Crystal  Symmetry  Theory  Result
magnesium pyroborate (Mg2B2O5)  P21/c  DFT-r2SCAN  cell volume V 341.3 Å³; number of atoms in the cell 36; volume per atom 9.480 Å³
AlTiGeN  P-6m2  DFT (LDA)  cell volume V 122.7 Å³; number of atoms in the cell 8
cuprite dicopper oxide  -  DFT (LDA)  cell volume V (Z = 2) 73.28 Å³
BiAgF9  P1  DFT-r2SCAN  cell volume V 158.5 Å³; number of atoms in the cell 11
La4P3Se  I4/mmm  SevenNet-0 (machine-learned potential)  cell volume V 445.8 Å³; number of atoms in the cell 16; volume per atom 27.86 Å³
beryllium diboride (BeB2)  F-43m  DFT-r2SCAN  cell volume V (12 atoms) 79.92 Å³
AlPtTa  I4mm  DFT-r2SCAN  cell volume V (6 atoms) 92.99 Å³
CuMo  P4/mmm  DFT-PBEsol  cell volume V 26.68 Å³; number of formula units Z 1
SrLi4Sb2  R-3m  DFT-r2SCAN  cell volume V (hexagonal axes) 488.5 Å³; number of formula units Z 3; volume per atom 23.26 Å³
ZrHf3Se3Te5  P3m1  rev-vdW-DF2  cell volume V (12 atoms) 336.5 Å³
h-magnesia  -  rigid-ion Morse (force field)  cell volume V (Z = 2) 45.21 Å³
IrCoCaP2  I-4m2  DFT-r2SCAN  cell volume V (10 atoms) 151.6 Å³; volume per atom 15.16 Å³
TlAg2RbSe2  P-3m1  TPSSh  cell volume V 168.3 Å³; number of formula units Z 1
ScLa4  R-3m  DFT-r2SCAN  cell volume V (hexagonal axes, 15 atoms) 514.3 Å³; volume per atom 34.29 Å³
Cu3ZnMg4  P4/mmm  DFT (LDA)  cell volume V 119.3 Å³; number of atoms in the cell 8
Cd3STeSe  Cm  Stillinger-Weber (force field)  cell volume V 687.5 Å³; number of formula units Z 4; volume per atom 28.65 Å³
Pb7S2Se2Te3  R-3m  DFT-r2SCAN  cell volume V (hexagonal axes) 1293 Å³; number of atoms in the cell 42
zirconium diiodide (ZrI2)  P-1  r²SCAN+D3  cell volume V (Z = 5) 491.7 Å³
BiTiO3  Pm-3m  DFT-PBEsol  cell volume V 60.25 Å³; number of atoms in the cell 5
chromium sulfide chloride (CrSCl)  P1  DFT-PBE  cell volume V (18 atoms) 368.3 Å³
lithium nickelate (LiNiO2)  C2/m  DFT-r2SCAN  cell volume V (Z = 2) 66.32 Å³
Hf2Sc3N4  R-3m  DFT-r2SCAN  cell volume V (hexagonal axes) 348.7 Å³; number of atoms in the cell 27
Ag2SO2  P213  DFT-r2SCAN  cell volume V 613.6 Å³; number of atoms in the cell 40; volume per atom 15.34 Å³
ordered Zr0.25Hf0.75Si  Pc  MACE-MPA-0 (machine-learned potential)  cell volume V (16 atoms) 274.5 Å³; volume per atom 17.16 Å³
AlGaF4  F-43m  DFT-PBE  cell volume V 904.1 Å³; number of formula units Z 4
Cr2DyNdO8  F222  r²SCAN+U  cell volume V (Z = 4) 659.0 Å³; volume per atom 13.73 Å³
HfFeLiO4  I-4m2  DFT-PBE  cell volume V (Z = 2) 161.9 Å³
VMoS3Te  Pm  PBE+D3(BJ)  cell volume V (Z = 2) 222.8 Å³; volume per atom 18.57 Å³
YPS  P4/nmm  DFT-r2SCAN  cell volume V 116.5 Å³; number of formula units Z 2; volume per atom 19.41 Å³
LaRuIrGe2  I-4m2  DFT-r2SCAN  cell volume V (Z = 2) 187.5 Å³
SnBi  Pm-3m  DFT-PBE  cell volume V (2 atoms) 59.52 Å³
CeNiBe  P-62m  DFT-PBE  cell volume V 145.0 Å³; number of formula units Z 3